Ca2In2Zn (C2/m, monoclinic) by r²SCAN => orbital-resolved DOS at EF for Ca 3d (eV⁻¹ per Ca atom) 0.46, orbital-resolved DOS at EF for Zn 3d (eV⁻¹ per Zn atom) 0.010, orbital-resolved DOS at EF for In 5s (eV⁻¹ per In atom) 0.034, orbital-resolved DOS at EF for In 5p (eV⁻¹ per In atom) 0.73
CrAs2 (chromium diarsenide) (C2/m, monoclinic) by r²SCAN => orbital-resolved DOS at EF for Cr 3d (eV⁻¹ per Cr atom) 0.56, orbital-resolved DOS at EF for As 4s (eV⁻¹ per As atom) 0.015, orbital-resolved DOS at EF for As 4p (eV⁻¹ per As atom) 0.19